Simulation summary

* CaCo₂BP (space group I4mm): LDA unit-cell volume (Z = 2) 125.0 Å³, volume per atom 12.50 Å³
* AlSiP (space group Cm): r²SCAN+D3(BJ) unit-cell volume 243.4 Å³, number of atoms in the cell 12
* Cs₄In₄As₃P (space group P1): MACE-MPA-0 (machine-learned potential) unit cell volume (12 atoms) 431.2 Å³
* LuAl (space group Pm-3m): PBEsol unit cell volume 41.79 Å³, number of formula units Z 1
* TaWSi (space group P3m1): r²SCAN cell volume V (3 atoms) 49.66 Å³
* Hf₂NbMn₃ (space group P4/mmm): r²SCAN cell volume (6 atoms) 93.34 Å³, volume per atom 15.56 Å³
* 2H-WSSe: PBE+D3(BJ) conventional cell volume 111.1 Å³, number of formula units Z 2
* GeSi3 (space group Pmma): PBEsol cell volume V 166.1 Å³, number of formula units Z 2, volume per atom 20.76 Å³
* Al₄Zr₄TeSe₃ (space group I4mm): r²SCAN unit cell volume 513.1 Å³, number of atoms in the cell 24
* AlGa₃O₆ (space group Cm): PET-OMAD-S (machine-learned potential) volume of the conventional unit cell (20 atoms) 204.6 Å³, volume per atom 10.23 Å³
* KAgC2 (space group P42/mmc): PET-MAD-S 1.6 (machine-learned potential) conventional cell volume (Z = 2) 197.1 Å³
* Ho3Mg3CuGa2 (space group P-62m): r²SCAN volume of the unit cell 194.1 Å³, number of atoms in the cell 9
* Ba5TaNb3O15 (space group P3m1): PBEsol unit cell volume (24 atoms) 337.7 Å³
* Ni₂Pd₃ (space group P4/nmm): PBEsol unit-cell volume 130.0 Å³, number of formula units Z 2, volume per atom 13.00 Å³
* Ta₃Mo₃C₄ (space group P3m1): MACE-MPA-0 (machine-learned potential) volume of the conventional unit cell (Z = 2) 245.1 Å³, volume per atom 12.25 Å³
* Ba₆Ge₂O (space group P2₁/c): r²SCAN cell volume V 682.0 Å³, number of formula units Z 2